Computed values

- Y2RhPt [#123]: r2SCAN heat of formation -1.1 eV atom⁻¹
- InSiAsO6 [P312]: HSE06 heat of formation -1.9 eV atom⁻¹
- β-Mn-type Mo3Re2C: r2SCAN heat of formation 0.0 eV atom⁻¹
- NbZr2SiC4 [#156]: r2SCAN heat of formation -0.2 eV atom⁻¹
- GaScInN3 [Imm2]: r2SCAN+rVV10 heat of formation -0.8 eV atom⁻¹
- ZrNbSi2Sb2 [P4mm]: PET-OMAD-S (machine-learned potential) heat of formation -0.6 eV atom⁻¹
- KMgRhCl6 [#149]: LDA (remark: doubtful: it includes the strain energy of another functional's geometry) heat of formation -1.5 eV atom⁻¹
- ZnSe [#136]: PBEsol heat of formation -0.6 eV atom⁻¹ [expt.: ZnSe (F-43m): formation enthalpy = -163 kJ/mol, or -0.8447 eV/atom (298 K)]
- Rh2Co2PtAl5 [C2/m]: r2SCAN (remark: doubtful: it includes the strain energy of another functional's geometry) heat of formation -0.9 eV atom⁻¹
- NaV4O8 [#8]: r2SCAN+U heat of formation -2.4 eV atom⁻¹
- MgHgSi2P4 [#82]: r2SCANh heat of formation -0.3 eV atom⁻¹
- LaYRhPd [#216]: r2SCAN heat of formation -0.8 eV atom⁻¹
- HfLi3AuHg [#156]: HSE06 heat of formation -0.2 eV atom⁻¹
- C12H14FeN2O2S2 [#2]: r2SCAN+rVV10 heat of formation -0.2 eV atom⁻¹
- Zr2Ni2In [P42/mnm]: r2SCAN heat of formation -0.5 eV atom⁻¹
- tetragonal BaTiO3 [P4mm]: RPBE heat of formation -2.9 eV atom⁻¹ [expt.: formation enthalpy = -397.6 kcal/mol (298 K)]